Compound & Symmetry & Functional & Remark & Result \\
\hline
a-Ni-Zr-Cu (34 at.% Zr and 7 at.% Cu, balance Ni) & - & DFT (r2SCAN) & a learned potential made the glass; this method failed its lab check & combined electronic and vibrational thermal conductivity at 100 K 2.00 W m⁻¹ K⁻¹; combined electronic and vibrational thermal conductivity at 150 K 2.82 W m⁻¹ K⁻¹; combined electronic and vibrational thermal conductivity at 200 K 3.58 W m⁻¹ K⁻¹; combined electronic and vibrational thermal conductivity at 250 K 4.33 W m⁻¹ K⁻¹; combined electronic and vibrational thermal conductivity at 400 K 6.55 W m⁻¹ K⁻¹; combined electronic and vibrational thermal conductivity at 500 K 8.04 W m⁻¹ K⁻¹ \\
Al2 Ru3 Sn1 & P4/mmm, tetragonal & DFT (r2SCAN) & - & mean interband ε″ (800–2500 nm) 4.8 \\